Al$_5$Ag$_{12}$B (Amm2, #38)
functional: r2SCAN
unit cell volume: 581.8 Å³
number of formula units Z: 2

ordered Si$_{0.5}$Sn$_{0.5}$ (R3m, #160)
functional: PBEsol
cell volume V (hexagonal axes): 1454 Å³
number of atoms in the cell: 54
volume per atom: 26.92 Å³

manganese(II) telluride (Fm$\bar{3}$m, #225)
functional: PBEsol
remark: not the ground state
volume of the unit cell: 174.2 Å³
number of atoms in the cell: 8

ordered CdS$_{0.5}$Te$_{0.5}$ (P$\bar{4}$m2, #115)
functional: LDA+U
volume of the unit cell (4 atoms): 113.3 Å³

Cu$_3$Ca$_2$ (P$\bar{3}$m1, #164)
functional: WC
unit cell volume: 113.7 Å³
number of formula units Z: 1

BaCHF$_2$ (P$\bar{3}$, #147)
functional: r²SCAN+rVV10
unit cell volume (Z = 12): 859.8 Å³

AlGaAsSb (P3m1, #156)
functional: PBEsol
volume of the conventional unit cell (4 atoms): 103.4 Å³

Tc$_2$Ti$_2$Sr$_3$BaO$_{12}$ (P4/mmm, #123)
functional: r2SCAN
cell volume V: 494.0 Å³
number of formula units Z: 2
volume per atom: 12.35 Å³

Al$_2$Cu$_2$Pt (P3m1, #156)
functional: HSE06
volume of the conventional unit cell: 74.58 Å³
number of formula units Z: 1
volume per atom: 14.92 Å³

cubic germanium monotelluride
functional: r2SCAN
unit cell volume (8 atoms): 213.0 Å³

MnAu4Zn3 (I4/mmm)
functional: PBEsol
unit-cell volume: 246.1 Å³
number of atoms in the cell: 16
volume per atom: 15.38 Å³

AlRu$_3$ (Immm, #71)
functional: r2SCAN
unit-cell volume: 107.8 Å³
number of atoms in the cell: 8